First-principles data

* GeSi2C2Sn in P3m1, applied [1-100]–[11-20] shear of +3.6%: PBEsol (remark: doubtful: the k-mesh, or the interpolation on it, may be too coarse) λ_e-ph 0.340
* MgTiZnPt in F-43m: r2SCAN λ_e-ph 0.475, electronic MFP λ_e (T = 300 K) 8.728 nm